LaAuSn in P6$_3$mc, No. 186, at the lattice parameters of LaAuGe by r²SCAN+D3(BJ)-ATM (remark: doubtful) → density of electronic states g(E) within roughly 0.2 eV on either side of the Fermi level 0.250 states/eV per atom
WC-type NbN in P-6m2, -2% biaxial strain in the (11-20) plane by LDA (VWN) → density of electronic states g(E) within roughly 0.2 eV on either side of the Fermi level 0.123 states/eV per atom
diamond-cubic germanium in Fd$\bar{3}$m, No. 227 by DFT-PBEsol → density of electronic states g(E) within roughly 0.2 eV on either side of the Fermi level 0.018 states/eV per atom, Voigt–Reuss–Hill shear modulus 48.07 GPa, isotropic Young's modulus in the Voigt–Reuss–Hill (VRH) scheme 116.7 GPa, elastic stiffness constant C$_{11}$ 115.2 GPa, elastic stiffness constant C$_{12}$ 44.24 GPa, elastic stiffness constant C$_{44}$ 58.94 GPa; vs lab value: shear modulus 53.82 GPa (cubic, 298 K), Young's modulus 132 GPa, C11 129 GPa (diamond), C12 47.9 GPa (diamond, single crystal), C44 67 GPa (cubic, single crystal, 298 K, adiabatic)
CoCuAl$_2$, film, in (110) orientation,, t ≈ 10 Å, outermost Al atoms replaced with In by DFT-PBE → density of electronic states g(E) within roughly 0.2 eV on either side of the Fermi level 0.529 states/eV per atom
B2 cobalt aluminide in Pm$\bar{3}$m, No. 221 by WC → density of electronic states g(E) within roughly 0.2 eV on either side of the Fermi level 0.403 states/eV per atom, average Fermi velocity 2.934 10⁵ m/s
Pt5AlP in P4/mmm by DFT (LDA) → density of electronic states g(E) within roughly 0.2 eV on either side of the Fermi level 0.136 states/eV per atom
B1 zirconium monocarbide, biaxially strained by +3% in the (001) plane, cell otherwise fixed by DFT (r2SCAN) → density of electronic states g(E) within roughly 0.2 eV on either side of the Fermi level 0.134 states/eV per atom, orientationally averaged unscreened plasma frequency 3.180 eV, ω$_p$ (basal plane) 3.190 eV, Drude plasma energy ħω_p along the c axis 3.160 eV, direction-averaged ρλ 33.16 10⁻¹⁶ Ω m², in-plane ρλ product 32.78 10⁻¹⁶ Ω m²
Ag2Ga3 in P-3m1 by DFT-PBE → density of electronic states g(E) within roughly 0.2 eV on either side of the Fermi level 0.376 states/eV per atom
NaTl-type lithium aluminide by PW91 → density of electronic states g(E) within roughly 0.2 eV on either side of the Fermi level 0.174 states/eV per atom, average Fermi velocity 5.507 10⁵ m/s
ScZnSb in F$\bar{4}$3m, No. 216 by DFT-PBEsol → density of electronic states g(E) within roughly 0.2 eV on either side of the Fermi level 0.742 states/eV per atom, average Fermi velocity 4.820 10⁵ m/s
Pt$_2$BC$_2$ in I4/mmm, No. 139 by DFT-PBEsol → density of electronic states g(E) within roughly 0.2 eV on either side of the Fermi level 0.360 states/eV per atom
NiIrSi2 in Pmn21 by DFT (r2SCAN) → density of electronic states g(E) within roughly 0.2 eV on either side of the Fermi level 0.156 states/eV per atom